Simulation summary

LDA (VWN) gives BaSr₂CaSe₄ (space group Cmmm, No. 65) (remark: doubtful: it includes the strain energy of another functional's geometry) an energy of mixing from Ba3CaSe4 and Sr3CaSe4 in the Cmmm structure of -4.1 meV/atom.